First-principles data

Compound  Symmetry  Theory  Remark  Result
CeMg₈Ni  P4/m  r2SCAN  -  cell volume V (Z = 1) 219.2 Å³; volume per atom 21.92 Å³
1T-HfSe₂  P-3m1  PET-OMAD-S+D3(BJ) (machine-learned potential)  -  conventional cell volume 67.53 Å³; number of atoms in the cell 3
Yb₂PdGe₆  Amm2  r2SCAN  -  unit cell volume 360.9 Å³; number of atoms in the cell 18; volume per atom 20.05 Å³
CdCl₂  R-3m  vdW-DF-cx  -  unit cell volume (hexagonal axes) 224.4 Å³; number of atoms in the cell 9
YAlH₆  R-3m  r2SCAN  -  unit cell volume (hexagonal axes) 202.3 Å³; number of formula units Z 3
La6Sb5P  C2/m  r2SCAN+rVV10  -  cell volume (24 atoms) 805.9 Å³
UPTe  I4/mmm  PBEsol  -  conventional cell volume 265.8 Å³; number of formula units Z 4; volume per atom 22.15 Å³
TaMn₂Ge  Fm-3m  PBEsol  -  cell volume 203.6 Å³; number of atoms in the cell 16; volume per atom 12.73 Å³
Lu₂ZrO₅  Cmcm  r2SCAN  -  volume of the conventional unit cell (Z = 4) 481.6 Å³
Th2PbN  P4/nmm  r2SCAN  -  conventional cell volume 206.2 Å³; number of formula units Z 2
Cd₂HgS₂Te  Cm  r2SCAN  -  unit cell volume (12 atoms) 343.4 Å³
LiMnS₂  R-3m  PET-OMat-S (machine-learned potential)  not the ground state  volume of the unit cell (hexagonal axes) 193.9 Å³; number of formula units Z 3
MnPdNi4  P4mm  r2SCAN  -  cell volume 71.61 Å³; number of formula units Z 1; volume per atom 11.93 Å³
NaNi₂AlO₆  P1  r2SCAN+U+rVV10  -  cell volume (40 atoms) 441.6 Å³
NiSn₂  Fm-3m  LDA  -  unit cell volume 233.7 Å³; number of atoms in the cell 12
Sc₃AgAl₃Ge₂  P-62m  PBEsol  -  volume of the unit cell 158.7 Å³; number of formula units Z 1
NiBe₃  P6₃/mmc  r2SCAN  -  cell volume V (Z = 2) 66.80 Å³
InB₂N₃  P6₃/mmc  rev-vdW-DF2  -  unit-cell volume (Z = 2) 156.8 Å³
Y₂Ag₂Mg₂Ga  Cm  r2SCAN  -  volume of the unit cell (Z = 2) 307.1 Å³
hexagonal LiBH4  P63mc  PBE  -  volume of the conventional unit cell (Z = 2) 113.0 Å³
K₂Ni(CO₃)₂  R-3m  r2SCAN+U  -  cell volume V (hexagonal axes) 391.4 Å³; number of atoms in the cell 33; volume per atom 11.86 Å³
Co₂FeO₄  Imma  r2SCAN+U  -  cell volume (Z = 4) 283.4 Å³
LuY  P-6m2  SevenNet-l3i5 (machine-learned potential)  -  volume of the conventional unit cell 62.47 Å³; number of atoms in the cell 2; volume per atom 31.23 Å³
Sr₂Ir₃O₈  R-3m  r2SCAN  -  volume of the conventional unit cell (hexagonal axes) 548.7 Å³; number of formula units Z 3
La₅NiPb₂  I4/mcm  r2SCAN  -  cell volume V 1031 Å³; number of formula units Z 4; volume per atom 32.22 Å³
ZrTa₃C₄  Pmmm  PET-OMat-S (machine-learned potential)  -  volume of the unit cell 92.93 Å³; number of atoms in the cell 8; volume per atom 11.62 Å³
V5Pd  C2/m  MEAM (force field)  doubtful: it relaxed to a cell whose proportions differ from the given one's by over 8%  unit cell volume 169.0 Å³; number of atoms in the cell 12
SnSiC₂  P6₃mc  PBE+D3  -  unit-cell volume 106.5 Å³; number of formula units Z 2; volume per atom 13.31 Å³
Ag  Fm-3m  PBE  -  volume of the unit cell (4 atoms) 70.42 Å³; volume per atom 17.61 Å³
Mg2SnSe4  Imma  r2SCAN+rVV10  -  cell volume V (Z = 4) 694.7 Å³
AsSb₃Se₂Te₄  R3m  LDA  -  volume of the conventional unit cell (hexagonal axes) 842.1 Å³; number of atoms in the cell 30
KAuCl₄  I4/mcm  PBE  -  conventional cell volume (24 atoms) 754.6 Å³